Simulation summary

formula & space group & system & theory & result \\
\hline
Au3In2 & P-3m1 & In 3d5/2 core level & HSE06 & E_B referred to the Fermi level 441.51 eV \\
Ta4AlC3 & P63/mmc & Ta 4f core level, reference: tantalum, in space group 229 & r²SCAN & E_B referred to the Fermi level 23.41 eV; core-level shift 1.81 eV; initial-state core-level shift 1.67 eV; final-state contribution to the core-level shift 0.14 eV \\
Zr8C3N2 & C2/m & Zr 3d core level, reference: zirconium, in space group 194 & r²SCAN & E_B referred to the Fermi level 178.98 eV; core-level shift 0.18 eV; initial-state core-level shift -0.11 eV; final-state contribution to the core-level shift 0.28 eV \\
Mn3Al9Si & P63/mmc & Mn 2p core level, reference: ferromagnetic MnP, in space group 62 & r²SCAN & E_B referred to the Fermi level 638.30 eV; core-level shift -0.40 eV; initial-state core-level shift -0.59 eV; final-state contribution to the core-level shift 0.19 eV \\
CrB-type zirconium monosilicide & - & Zr 3d5/2 core level & HSE06 & E_B referred to the Fermi level 178.15 eV \\